When orthorhombic In$_{2}$Al$_{3}$As$_{3}$Sb$_{2}$ in Imm2, no. 44 (+0.5% biaxial strain parallel to (001)) is calculated with r2SCAN, the mean atomic volume is 27.6 Å^3/atom.
When tetragonal CuAlSnTe$_{4}$ in I$\bar{4}$, no. 82 is calculated with LAK, the mean atomic volume is 33.7 Å^3/atom.
When Ba2PtSe in R-3m is calculated with PBEsol, the mean atomic volume is 33.4 Å^3/atom.
When monoclinic Pd$_{6}$Au$_{2}$Bi in C2/m, no. 12 is calculated with r2SCAN, the mean atomic volume is 16.6 Å^3/atom.